Simulation summary

Within r²SCAN, BGaO4Sr (space group #56) (remark: without LO-TO splitting) is found to have a maximum zone-center phonon frequency (no LO-TO splitting) of 1372 cm⁻¹.
Ir2P (111) [Fm-3m]/YOF (0001) [R-3m] was studied in r2SCAN+rVV10, where its minimum atom–atom distance between film and substrate equals 2.53 Å and its interface dipole (ID) equals 0.95 eV.
Pb2(PO4)I (space group P21/c) was studied in r²SCAN, where its shortest P–O bond length equals 1.53 Å, its shortest Pb–O bond length equals 2.40 Å and its shortest Pb–I bond length equals 3.29 Å.
crystalline NbAlN2 on top of Al2O3 was studied in r²SCAN (remark: a learned potential made the glass; this method failed its lab check), where its EWF equals 4.461 eV.
Br6Mg (space group #2) was studied in r2SCAN+rVV10, where its conduction-band effective mass at 3° from [101] equals 0.15 m_0, its mn* at 31° to the bc-plane normal equals 8.6 m_0 and its conduction-band effective mass 19° off the ac-plane normal equals 16 m_0.
Al2Au8Cu (space group #2) was studied in r²SCAN, where its D(EF) with spin-orbit interaction equals 0.27 per eV per atom.
TaMoN (001) [P4/nmm]/Mo (100) [Im-3m], lattice match 4 was studied in r2SCAN+rVV10, where its work of separation equals 3.18 J/m2, its minimum atom–atom distance between film and substrate equals 2.14 Å and its work function difference (TaMoN minus Mo) equals -1.02 eV.
Within r²SCAN, TiNi on 4H-SiC(000-1) is found to have an areal energy density of the interface of 1.01 J/m2.
Within r²SCAN, Sc4Nb2Ga3C3 (space group C2/c) is found to have a ΔHf of -0.71 eV/atom.
Within r2SCAN + spin-orbit coupling, conduction-band electrons in orthorhombic CDA is found to have an absolute Seebeck coefficient S(T = 900 K) at doping level N = 1e+18 cm⁻³ of -551 uV/K, an absolute Seebeck coefficient S(T = 900 K) at doping level N = 1e+19 cm⁻³ of -354 uV/K and an absolute Seebeck coefficient S(T = 900 K) at doping level N = 1e+20 cm⁻³ of -170 uV/K.
Ba2Cu3NiSi2 (space group #156) was studied in r²SCAN, where its incompressibility equals 68 GPa.
PtO2N2 (space group R-3m) was studied in r2SCAN+rVV10, where its elastic stiffness constant C11 equals 216 GPa, its elastic stiffness constant C12 equals 57.5 GPa, its elastic stiffness constant C13 equals 13.1 GPa, its elastic stiffness constant C33 equals 25.6 GPa, its elastic stiffness constant C44 equals 1.5 GPa and its elastic stiffness constant C14 equals 0.3 GPa.